{"formula": "V3O5", "sg": "P-1", "xc": "r²SCAN+U", "calculated gap slope with log volume [eV]": 2.45, "calculated least direct gap slope with log volume [eV]": 2.70, "log moment slope with log volume": 0.22, "hydrostatic bulk modulus [GPa]": 211, "experiment": "V3O5 (phase not stated): bulk modulus = 269 GPa (single crystal, isothermal, linear P-V fit to 5.5 GPa, static compression)"}